First-principles data

Formula; Symmetry; System; Functional; Remark; Maximum power factor per unit relaxation time (PF/τ) at 300 K [×10¹⁰ W/(m K² s)]; Maximum power factor per unit relaxation time (PF/τ) at 600 K [×10¹⁰ W/(m K² s)]; Maximum power factor per unit relaxation time (PF/τ) at 900 K [×10¹⁰ W/(m K² s)]
perovskite CaZrS3; -; conduction electrons; r2SCAN with spin–orbit coupling; -; 26; 54; 76
NaHoS2; R-3m; p-type transport; HSE06; -; 18; 45; 69
BaNb4O11; P6322; p-type transport; r2SCAN with spin–orbit coupling; -; 15; 23; 23
CuBeGaSe3; Cm; p-type transport; r2SCAN with spin–orbit coupling; The undoped crystal's own electrons and holes change the coefficient by 10 μV/K or more up to 10¹⁸ per cm³ at 900 K, and the second set's often at heavier doping and lower temperature too. Those values hang on the gap, and on giving electrons and holes the same relaxation time. r2SCAN usually makes a gap too narrow. HSE06 gives these bands a gap of 1.78 eV; 13; 23; 31